First-principles data

[PBEsol+SOC] MnGe3SSe3 in Cm, monoclinic (remark: not the ground state): net moment per formula unit = 4.99 μB